| Crystal | Symmetry | Functional | Width of hyperbolic range [eV] | Mean interband ε2 from 800 to 2500 nm |
|---|---|---|---|---|
| Nb<sub>2</sub>Cu<sub>3</sub>Zn | P6<sub>3</sub>/mmc | r2SCAN | 0.00 | 46 |
| CaRuSi<sub>3</sub> | I4mm | r2SCAN | 0.00 | 50 |
| Mg<sub>5</sub>In | P-62m | r2SCAN | 0.00 | 79 |
| MgHf<sub>2</sub>Zr | P4/mmm | r2SCAN | 0.00 | 44 |
| La<sub>2</sub>Mg<sub>4</sub>NiRh | Amm2 | r2SCAN | 0.00 | 32 |
| Ca<sub>2</sub>Pt<sub>4</sub>Al<sub>3</sub>Sn | P-4m2 | r2SCAN | 0.00 | 41 |
| Na<sub>3</sub>Tl<sub>5</sub> | I4/mmm | r2SCAN | 0.00 | 41 |